Simulation summary

According to DFT (LDA), Zn6SSe2Te3 (Pm) has a directionally averaged hole effective mass (harmonic mean) of 0.211 mₑ.
At the r2SCAN+rVV10 level, AlCr2O6Sb (R3, rhombohedral) (remark: doubtful) shows a directionally averaged hole effective mass (harmonic mean) of 2.034 mₑ.
According to r2SCAN+D3(BJ), CdFO2Sb (P2_1/m, monoclinic) (+1% uniaxial strain along [010]) has a directionally averaged hole effective mass (harmonic mean) of 0.886 mₑ, a strain energy E_s of 0.528 meV per atom and a longitudinal stress in uniaxial tension (+) or compression (−) of 1.078 GPa.
At the DFT (PBEsol) level, GeO7SiSnZr (P1, triclinic) shows a directionally averaged hole effective mass (harmonic mean) of 1.879 mₑ, a G_VRH of 53.09 GPa, a modulus of elasticity (Hill average) of 135.7 GPa, a VRH Poisson's ratio of 0.278 and an isotropic aggregate V_P of 5.980 km s⁻¹.
According to DFT (r2SCAN), AsBa2PZn (Ima2, orthorhombic) has a directionally averaged hole effective mass (harmonic mean) of 0.493 mₑ, a highest phonon frequency at q = 0 for the cell used in the calculation of 242.8 cm^-1 and a mixing energy relative to Ba2ZnAs2 and Ba2ZnP2 in the Ibam structure of 2.883 meV per atom.
At the DFT (PBEsol) level, Ca4F5H3 (P-43m, cubic) shows a directionally averaged hole effective mass (harmonic mean) of 2.144 mₑ, a G_VRH of 38.99 GPa, a modulus of elasticity (Hill average) of 98.75 GPa, a highest phonon frequency at q = 0 for the cell used in the calculation of 965.9 cm^-1, a mixing energy relative to CaF2 and CaH2 in the Fm-3m structure of 6.099 meV per atom and a VRH Poisson's ratio of 0.266.
At the DFT (PBEsol) level, Mg2S2Te3Zn3 (Imm2, orthorhombic) shows a directionally averaged hole effective mass (harmonic mean) of 0.436 mₑ, a G_VRH of 19.96 GPa, a modulus of elasticity (Hill average) of 52.82 GPa, a highest phonon frequency at q = 0 for the cell used in the calculation of 341.1 cm^-1, a VRH Poisson's ratio of 0.323 and an isotropic aggregate V_P of 4.139 km s⁻¹.
According to DFT (LDA), a free-standing 2D crystal of ClHgTe (P-1, triclinic) (4 layers) has a directionally averaged hole effective mass (harmonic mean) of 0.249 mₑ.
According to DFT (r2SCAN), Sr4AsSbBr2 (P2/m) has a directionally averaged hole effective mass (harmonic mean) of 0.603 mₑ.
At the GLLB-SC level, alpha-Si3N4 (P31c) (+5.4% shear strain between [0001] and [11-20]) (remark: doubtful) shows a directionally averaged hole effective mass (harmonic mean) of 1.484 mₑ.
According to SG4, potassium barium bismuth oxide (KBa2BiO5) (Immm, orthorhombic) (-1.5% biaxial strain in the (010) plane, other dimensions held) (remark: doubtful) has a directionally averaged hole effective mass (harmonic mean) of 1.744 mₑ.
At the DFT (LDA) level, AgBS2 (I-42d, tetragonal) shows a directionally averaged hole effective mass (harmonic mean) of 0.768 mₑ.
At the r2SCAN+D3(BJ) level, Ag2Lu2O5Se2Sr3 (I4/mmm, tetragonal) shows a directionally averaged hole effective mass (harmonic mean) of 0.775 mₑ.
At the DFT (r2SCAN) level, AgAuCa2Te6Y2 (Amm2, orthorhombic) shows a directionally averaged hole effective mass (harmonic mean) of 0.401 mₑ, a highest phonon frequency at q = 0 for the cell used in the calculation of 178.9 cm^-1 and a mixing energy relative to CaYAgTe3 and CaYAuTe3 in the Cmcm structure of -0.399 meV per atom.
At the PBEsol+D3(BJ) level, lutetium iodide (LuI3) (P6_3/m, hexagonal) (+3.6% shear strain between [0001] and [11-20]) shows a directionally averaged hole effective mass (harmonic mean) of 0.457 mₑ.
At the WC level, LaRbSeTe (R3m, rhombohedral) shows a directionally averaged hole effective mass (harmonic mean) of 0.567 mₑ.